First-principles data

CaLaAgTe3 [P21/m] / r²SCAN+rVV10 / energy offset between the first and second valence bands 0.01 eV